Simulation summary

crystal	space group	functional	result
ZnCd$_2$CuS$_4$	I$\bar{4}$2m, tetragonal	DFT-r2SCAN	shear modulus 18 GPa; Young's modulus of elasticity 50 GPa
Cu2ZnGeTeS3	P1	r2SCAN+rVV10	shear modulus 34 GPa; Young's modulus of elasticity 88 GPa
MnCs$_3$O$_4$	Pnma, orthorhombic	r2SCAN+U	shear modulus 12 GPa; Young's modulus of elasticity 33 GPa
CuMgBaGe$_2$	I$\bar{4}$m2, tetragonal	DFT-r2SCAN	shear modulus 40.8 GPa; Young's modulus of elasticity 99.4 GPa; Poisson ratio (ν) 0.22; volumetric mass density 5.55 g/cm^3; bulk modulus of elasticity 58.5 GPa; universal anisotropy index (5G_V/G$_R$ + K$_V$/K$_R$ − 6) 0.22
Hf5Ge4	Pnma	DFT-r2SCAN	shear modulus 80.0 GPa; Young's modulus of elasticity 201 GPa; Poisson ratio (ν) 0.26; volumetric mass density 11.7 g/cm^3; bulk modulus of elasticity 137 GPa; universal anisotropy index (5G_V/G$_R$ + K$_V$/K$_R$ − 6) 0.18
CdCa$_7$O$_8$	Fm$\bar{3}$m, cubic	DFT-r2SCAN	shear modulus 77 GPa; Young's modulus of elasticity 190 GPa
Mn$_2$LaGe$_2$	I4/mmm, tetragonal	DFT-r2SCAN	shear modulus 56.1 GPa; Young's modulus of elasticity 136 GPa; Poisson ratio (ν) 0.21; volumetric mass density 6.63 g/cm^3; bulk modulus of elasticity 79.0 GPa; universal anisotropy index (5G_V/G$_R$ + K$_V$/K$_R$ − 6) 0.12
PtRh$_7$	Fm$\bar{3}$m, cubic	DFT-r2SCAN	shear modulus 153 GPa; Young's modulus of elasticity 389 GPa; Poisson ratio (ν) 0.27; volumetric mass density 13.7 g/cm^3; bulk modulus of elasticity 282 GPa; universal anisotropy index (5G_V/G$_R$ + K$_V$/K$_R$ − 6) 0.25
Zr5Sn3O	P63/mcm	DFT-r2SCAN	shear modulus 67.2 GPa; Young's modulus of elasticity 172 GPa; Poisson ratio (ν) 0.28; volumetric mass density 7.74 g/cm^3; bulk modulus of elasticity 130 GPa; universal anisotropy index (5G_V/G$_R$ + K$_V$/K$_R$ − 6) 0.08
BaTeF$_6$	R$\bar{3}$, rhombohedral	r2SCAN+rVV10	shear modulus 26 GPa; Young's modulus of elasticity 66 GPa
TaOBr3	P21/m	DFT-r2SCAN	shear modulus 12 GPa; Young's modulus of elasticity 29 GPa
Ag₂BeO₄	P4/nmm	r2SCAN+rVV10	shear modulus 46 GPa; Young's modulus of elasticity 122 GPa
HfSc$_2$N$_2$	R$\bar{3}$m, rhombohedral	DFT-r2SCAN	shear modulus 69.2 GPa; Young's modulus of elasticity 179 GPa
Pd$_3$LaO$_4$	Pm$\bar{3}$n, cubic	DFT-r2SCAN	shear modulus 45.3 GPa; Young's modulus of elasticity 126 GPa; Poisson ratio (ν) 0.38; volumetric mass density 8.38 g/cm^3; bulk modulus of elasticity 182 GPa; universal anisotropy index (5G_V/G$_R$ + K$_V$/K$_R$ − 6) 0.30
GaVTiN	P$\bar{3}$m1, trigonal	DFT-r2SCAN	shear modulus 122 GPa; Young's modulus of elasticity 299 GPa; Poisson ratio (ν) 0.23; volumetric mass density 6.21 g/cm^3; bulk modulus of elasticity 182 GPa; universal anisotropy index (5G_V/G$_R$ + K$_V$/K$_R$ − 6) 0.17
Cr$_3$Ta$_2$Si	R$\bar{3}$m, rhombohedral	DFT-r2SCAN	shear modulus 145 GPa; Young's modulus of elasticity 365 GPa; Poisson ratio (ν) 0.26; volumetric mass density 11.1 g/cm^3; bulk modulus of elasticity 255 GPa; universal anisotropy index (5G_V/G$_R$ + K$_V$/K$_R$ − 6) 0.05
Nb$_3$N$_2$	R$\bar{3}$c, rhombohedral	DFT-r2SCAN	shear modulus 130 GPa; Young's modulus of elasticity 339 GPa
Sr3Au2Ge4	C2/m	DFT-r2SCAN	shear modulus 34.6 GPa; Young's modulus of elasticity 86.7 GPa; Poisson ratio (ν) 0.25; volumetric mass density 6.89 g/cm^3; bulk modulus of elasticity 55.4 GPa; universal anisotropy index (5G_V/G$_R$ + K$_V$/K$_R$ − 6) 0.38
CrTbTeO$_6$	P$\bar{3}$1c, trigonal	r2SCAN+U	shear modulus 80.0 GPa; Young's modulus of elasticity 207 GPa; Poisson ratio (ν) 0.29; volumetric mass density 6.48 g/cm^3; bulk modulus of elasticity 160 GPa; universal anisotropy index (5G_V/G$_R$ + K$_V$/K$_R$ − 6) 0.52
Sn$_2$ZnEr	P4/nmm, tetragonal	DFT-r2SCAN	shear modulus 34.3 GPa; Young's modulus of elasticity 88.3 GPa; Poisson ratio (ν) 0.29; volumetric mass density 8.60 g/cm^3; bulk modulus of elasticity 68.7 GPa; universal anisotropy index (5G_V/G$_R$ + K$_V$/K$_R$ − 6) 0.34
In$_3$IrSc$_3$Si$_2$	P$\bar{6}$2m, hexagonal	DFT-r2SCAN	shear modulus 61.5 GPa; Young's modulus of elasticity 154 GPa; Poisson ratio (ν) 0.25; volumetric mass density 6.88 g/cm^3; bulk modulus of elasticity 104 GPa; universal anisotropy index (5G_V/G$_R$ + K$_V$/K$_R$ − 6) 0.12
CaInAlF6	P312	DFT-r2SCAN	shear modulus 8.8 GPa; Young's modulus of elasticity 24.4 GPa; Poisson ratio (ν) 0.39; volumetric mass density 3.24 g/cm^3; bulk modulus of elasticity 28.9 GPa; universal anisotropy index (5G_V/G$_R$ + K$_V$/K$_R$ − 6) 2.0
AuSrBaN	R3m, rhombohedral	DFT-r2SCAN	shear modulus 22 GPa; Young's modulus of elasticity 56 GPa
ZnY$_4$Se$_3$	Pm$\bar{3}$m, cubic	DFT-r2SCAN	shear modulus 43.4 GPa; Young's modulus of elasticity 109 GPa; Poisson ratio (ν) 0.26; volumetric mass density 5.63 g/cm^3; bulk modulus of elasticity 75.5 GPa; universal anisotropy index (5G_V/G$_R$ + K$_V$/K$_R$ − 6) 1.2
Al$_8$MoSc$_3$	R3m, rhombohedral	DFT-r2SCAN	shear modulus 89.0 GPa; Young's modulus of elasticity 210 GPa; Poisson ratio (ν) 0.18; volumetric mass density 3.64 g/cm^3; bulk modulus of elasticity 110 GPa; universal anisotropy index (5G_V/G$_R$ + K$_V$/K$_R$ − 6) 0.02
Cr$_7$LaCa$_7$SiO$_{32}$	I222, orthorhombic	r2SCAN+U	shear modulus 30 GPa; Young's modulus of elasticity 81 GPa
MgAu2Al	P63/mmc	DFT-r2SCAN	shear modulus 49.0 GPa; Young's modulus of elasticity 128 GPa; Poisson ratio (ν) 0.31; volumetric mass density 10.4 g/cm^3; bulk modulus of elasticity 112 GPa; universal anisotropy index (5G_V/G$_R$ + K$_V$/K$_R$ − 6) 0.08
RaSi$_4$O$_9$	P321, trigonal	DFT-r2SCAN	shear modulus 75 GPa; Young's modulus of elasticity 186 GPa
Ga$_4$Pd$_6$Ca	P$\bar{6}$m2, hexagonal	DFT-r2SCAN	shear modulus 48.2 GPa; Young's modulus of elasticity 129 GPa; Poisson ratio (ν) 0.34; volumetric mass density 8.86 g/cm^3; bulk modulus of elasticity 135 GPa; universal anisotropy index (5G_V/G$_R$ + K$_V$/K$_R$ − 6) 0.18
Ga$_4$CoGd$_2$Ge$_2$	I4/mmm, tetragonal	DFT-r2SCAN	shear modulus 59 GPa; Young's modulus of elasticity 145 GPa
MgRuGa	Cmcm	DFT-r2SCAN	shear modulus 57.1 GPa; Young's modulus of elasticity 136 GPa; Poisson ratio (ν) 0.20; volumetric mass density 6.88 g/cm^3; bulk modulus of elasticity 62.8 GPa; universal anisotropy index (5G_V/G$_R$ + K$_V$/K$_R$ − 6) 1.7
Li2Y2MgHfZr3N8	P3m1	DFT-r2SCAN	shear modulus 138 GPa; Young's modulus of elasticity 331 GPa